* rock-salt RbF (Fm-3m): DFT-r2SCAN highest infrared-active longitudinal optical mode frequency 273 cm^-1 [observed: zone-centre LO phonon 286 cm⁻¹ (NaCl structure, 80 K, inelastic neutron scattering)]
* Ca4SnSe5 (C2/m, #12): r²SCAN and r²SCAN+rVV10 highest infrared-active longitudinal optical mode frequency 256 cm^-1
* MgZrNi2Sb2 (I-42d, #122): DFT-r2SCAN highest infrared-active longitudinal optical mode frequency 267 cm^-1
* Cs2PdSb2 (Cmcm): r²SCAN and r²SCAN+rVV10 highest infrared-active longitudinal optical mode frequency 228 cm^-1
* CsNa2Cl3·2H2O (C2/c): DFT-r2SCAN highest infrared-active longitudinal optical mode frequency 3585 cm^-1
* BeCN2 (I-42d, #122): DFT-r2SCAN highest infrared-active longitudinal optical mode frequency 2295 cm^-1
* SrCuF4 (Cmc21, #36): r²SCAN and HSE06 highest infrared-active longitudinal optical mode frequency 570 cm^-1
* ramsdellite TiO2 (Pnma): DFT-r2SCAN highest infrared-active longitudinal optical mode frequency 862 cm^-1
* MnUO4 (Imma): r²SCAN+U and HSE06 highest infrared-active longitudinal optical mode frequency 778 cm^-1
* InAl3Sb4 (P-43m, #215): r²SCAN and r²SCAN+rVV10 highest infrared-active longitudinal optical mode frequency 331 cm^-1
* CaAgSeF (P4/nmm, #129): DFT-r2SCAN highest infrared-active longitudinal optical mode frequency 412 cm^-1
* BaNb2O3(PO4)2 (R-3c): DFT-r2SCAN highest infrared-active longitudinal optical mode frequency 1191 cm^-1